Within r²SCAN + spin-orbit coupling, SrAlO$_4$B (space group Pccn) is found to have a valence-band spin-splitting energy of 0.00 meV, an α (VB spin splitting) of 0.00 eV Å, a spin splitting of the conduction band of 0.00 meV and a spin-splitting coefficient α for conduction electrons of 0.00 eV Å. UCs$_2$O$_2$Se$_2$ (space group C2/m) was studied in r²SCAN + spin-orbit coupling, where its valence-band spin-splitting energy equals 0.00 meV, its α (VB spin splitting) equals 0.00 eV Å, its spin splitting of the conduction band equals 0.00 meV and its spin-splitting coefficient α for conduction electrons equals 0.00 eV Å. Within r²SCAN + spin-orbit coupling, Ba4AgSb3O12 (space group Im-3m) is found to have a valence-band spin-splitting energy of 0.00 meV, an α (VB spin splitting) of 0.00 eV Å, a spin splitting of the conduction band of 0.00 meV and a spin-splitting coefficient α for conduction electrons of 0.00 eV Å. Within r²SCAN + spin-orbit coupling, C$_{10}$H$_{14}$Br$_2$Ru (space group P-1) is found to have a valence-band spin-splitting energy of 0.00 meV, an α (VB spin splitting) of 0.00 eV Å, a spin splitting of the conduction band of 0.00 meV and a spin-splitting coefficient α for conduction electrons of 0.00 eV Å. K$_2$IBr (space group R-3m) was studied in r²SCAN + spin-orbit coupling, where its valence-band spin-splitting energy equals 0.00 meV, its α (VB spin splitting) equals 0.00 eV Å, its spin splitting of the conduction band equals 0.00 meV and its spin-splitting coefficient α for conduction electrons equals 0.00 eV Å. Within r²SCAN + spin-orbit coupling, NaY(SeO3)2 (space group Pna21) is found to have a valence-band spin-splitting energy of 0.00 meV and a spin splitting of the conduction band of 20 meV. W$_3$Se$_4$S$_2$ (space group P-6m2) was studied in r²SCAN + spin-orbit coupling, where its valence-band spin-splitting energy equals 460 meV and its spin splitting of the conduction band equals 19 meV. HfK$_2$H$_6$ (space group P-62m) was studied in r²SCAN + spin-orbit coupling, where its valence-band spin-splitting energy equals 0.00 meV, its α (VB spin splitting) equals 0.06 eV Å and its spin splitting of the conduction band equals 95 meV. Within r²SCAN + spin-orbit coupling, LiAgHfSe3 (space group P21/m) is found to have a valence-band spin-splitting energy of 0.00 meV, an α (VB spin splitting) of 0.00 eV Å, a spin splitting of the conduction band of 0.00 meV and a spin-splitting coefficient α for conduction electrons of 0.00 eV Å. Within r²SCAN + spin-orbit coupling, Cs1 O12 Se2 Ta3 (space group P-3m1) is found to have a valence-band spin-splitting energy of 0.00 meV, an α (VB spin splitting) of 0.00 eV Å, a Δ$_{SO}$ (conduction band) of 0.42 eV, a spin splitting of the conduction band of 0.00 meV and a spin-splitting coefficient α for conduction electrons of 0.00 eV Å. C$_{12}$H$_{14}$CdCl$_2$N$_2$ (space group P2$_1$/c) was studied in r²SCAN + spin-orbit coupling, where its valence-band spin-splitting energy equals 0.00 meV, its α (VB spin splitting) equals 0.00 eV Å, its spin splitting of the conduction band equals 0.00 meV and its spin-splitting coefficient α for conduction electrons equals 0.00 eV Å. Within r²SCAN + spin-orbit coupling, Cs$_3$BSe$_3$O$_{12}$ (space group P2$_1$/c) is found to have a valence-band spin-splitting energy of 0.00 meV, an α (VB spin splitting) of 0.00 eV Å, a spin splitting of the conduction band of 0.00 meV and a spin-splitting coefficient α for conduction electrons of 0.00 eV Å. In$_3$Na$_7$Se$_8$ (space group P-1) was studied in r²SCAN + spin-orbit coupling, where its valence-band spin-splitting energy equals 0.00 meV, its α (VB spin splitting) equals 0.00 eV Å, its spin splitting of the conduction band equals 0.00 meV and its spin-splitting coefficient α for conduction electrons equals 0.00 eV Å. Within r²SCAN + spin-orbit coupling, C$_4$H$_{10}$N$_{16}$O$_8$ (space group P-1) is found to have a valence-band spin-splitting energy of 0.00 meV, an α (VB spin splitting) of 0.00 eV Å, a spin splitting of the conduction band of 0.00 meV and a spin-splitting coefficient α for conduction electrons of 0.00 eV Å. YNbO2(TeO3)2 (space group Cmce) was studied in r²SCAN + spin-orbit coupling, where its valence-band spin-splitting energy equals 0.00 meV, its α (VB spin splitting) equals 0.00 eV Å, its spin splitting of the conduction band equals 0.00 meV and its spin-splitting coefficient α for conduction electrons equals 0.00 eV Å. Na$_2$S$_2$O$_6$·2H$_2$O (space group Pnma) was studied in r²SCAN + spin-orbit coupling, where its valence-band spin-splitting energy equals 0.00 meV, its α (VB spin splitting) equals 0.00 eV Å, its spin splitting of the conduction band equals 0.00 meV and its spin-splitting coefficient α for conduction electrons equals 0.00 eV Å. Within r²SCAN + spin-orbit coupling, LiNaTe (space group Pnma) is found to have a valence-band spin-splitting energy of 0.00 meV, an α (VB spin splitting) of 0.00 eV Å, a spin splitting of the conduction band of 0.00 meV and a spin-splitting coefficient α for conduction electrons of 0.00 eV Å. Within r²SCAN + spin-orbit coupling, Ca3LaBi3 (space group P213) is found to have a valence-band spin-splitting energy of 0.00 meV and a spin splitting of the conduction band of 27 meV. Within r²SCAN + spin-orbit coupling, C$_4$H$_7$I$_2$NS$_2$ (space group Cc) is found to have a valence-band spin-splitting energy of 52 meV, a spin splitting of the conduction band of 22 meV and a spin-splitting coefficient α for conduction electrons of 0.09 eV Å. AlBaH$_5$ (space group Pna2$_1$) was studied in r²SCAN + spin-orbit coupling, where its valence-band spin-splitting energy equals 0.00 meV and its spin splitting of the conduction band equals 3 meV. Al$_2$GeO$_6$H$_2$ (space group C2/c) was studied in r²SCAN + spin-orbit coupling, where its valence-band spin-splitting energy equals 0.00 meV, its α (VB spin splitting) equals 0.00 eV Å, its spin splitting of the conduction band equals 0.00 meV and its spin-splitting coefficient α for conduction electrons equals 0.00 eV Å. C$_{15}$H$_{13}$BrN$_2$ (space group P-1) was studied in r²SCAN + spin-orbit coupling, where its valence-band spin-splitting energy equals 0.00 meV, its α (VB spin splitting) equals 0.00 eV Å, its spin splitting of the conduction band equals 0.00 meV and its spin-splitting coefficient α for conduction electrons equals 0.00 eV Å. Rb3Nb2S11 (space group P21/c) was studied in r²SCAN + spin-orbit coupling, where its valence-band spin-splitting energy equals 0.00 meV, its α (VB spin splitting) equals 0.00 eV Å, its spin splitting of the conduction band equals 0.00 meV and its spin-splitting coefficient α for conduction electrons equals 0.00 eV Å. spinel Rh$_2$MgO$_4$ was studied in r²SCAN + spin-orbit coupling, where its valence-band spin-splitting energy equals 0.00 meV, its α (VB spin splitting) equals 0.00 eV Å, its spin splitting of the conduction band equals 0.00 meV and its spin-splitting coefficient α for conduction electrons equals 0.00 eV Å.